Calculations on GeNi₃PtSi₃ (No. 6) with PBE yield a volume of the conventional unit cell (Z = 1) of 107.6 Å³ and a volume per atom of 13.45 Å³.
Calculations on Br₆Li₂Te (No. 148) with rev-vdW-DF2 yield a cell volume (hexagonal axes, 27 atoms) of 740.6 Å³.
With HSE06, we obtain for AgCdCuSe₂SiTe₂ (No. 39) a cell volume (Z = 4) of 865.4 Å³.
With SCAN, we obtain for Co₂GaTa (No. 123) a conventional cell volume of 51.91 Å³, a number of atoms in the cell of 4 and a volume per atom of 12.98 Å³.
Calculations on C₁₂H₁₀Cl₂ZnN₂O₄ (No. 2) with rVV10 yield a conventional cell volume of 322.9 Å³ and a number of atoms in the cell of 31.
With PBE, we obtain for MgVPCl (P4/mmm) a cell volume V (Z = 1) of 70.99 Å³.
Calculations on BiNa₂NbO₆ (No. 146) with r2SCAN yield a unit cell volume (hexagonal axes, 30 atoms) of 408.6 Å³.
Calculations on ordered Al₀.₅Ga₀.₅As (No. 6) with PBEsol yield a cell volume V (16 atoms) of 367.8 Å³ and a volume per atom of 22.99 Å³.
Calculations on Ba₃OSc (No. 221) with r2SCAN yield a volume of the unit cell (Z = 1) of 175.2 Å³.
With vdW-DF3-opt2, we obtain for CuGaSTe (P-3m1) a conventional cell volume (8 atoms) of 181.8 Å³.
With r2SCAN+U, we obtain for O₂Ti(H) a unit cell volume (24 atoms) of 309.4 Å³.
Calculations on Mg₂O₃S₃ScW (No. 1) with WC yield a unit cell volume (10 atoms) of 157.4 Å³.